Calculations on tetragonal Ba4P2Se (I4_1/amd, tetragonal) with DFT-HSE06 yield a calculated least direct gap of 1.39 eV and a calculated band gap with spin-orbit coupling of 1.38 eV.

With DFT-r2SCAN, we obtain for orthorhombic LuNiGe3 (Cmmm, orthorhombic) a quadrupole coupling size (Ni) of 11.9 MHz and a highest NQR line (Ni) of 6.01 MHz.

Calculations on orthorhombic Cs2H2FCl3 (Fmm2, orthorhombic) (+2.4% uniaxial strain along [100]) with DFT (LDA) yield a volume of 25.2 Å³/atom.

With r2SCAN+rVV10, we obtain for cubic Mg4SnAs4 (P-43m, cubic) a magnetic moment of 0.00 μB/atom.